DFT results

NiAsP (space group P21) by r2SCAN meta-GGA => cell volume V (18 atoms) 265.1 Å³, volume per atom 14.73 Å³
I₂Cl (space group P1) by HSE06+D3(BJ) => cell volume V (Z = 2) 226.4 Å³, volume per atom 37.73 Å³
YNi2Zn4 (space group I4/mmm) by PET-OMat-S (machine-learned potential) => cell volume V (Z = 2) 208.7 Å³
Sr₂K₃P (space group P3̄m1) by r2SCAN meta-GGA => cell volume V (12 atoms) 680.6 Å³, volume per atom 56.72 Å³
AlGaInP₃ (space group Cm) by PET-OMAD-S+D3(BJ) (machine-learned potential) => cell volume V (Z = 2) 255.1 Å³, volume per atom 21.26 Å³
NaCoP2O7 (space group C2) by PBE+U => cell volume V 247.3 Å³, number of formula units Z 2
Al₃InAs₂Sb₂ (space group R3m) by PET-OMAD-S (machine-learned potential) => cell volume V (hexagonal axes) 655.5 Å³, number of atoms in the cell 24
silver dithionate (AgSO₃) (space group P2₁/m) by r2SCAN meta-GGA => cell volume V 250.4 Å³, number of formula units Z 4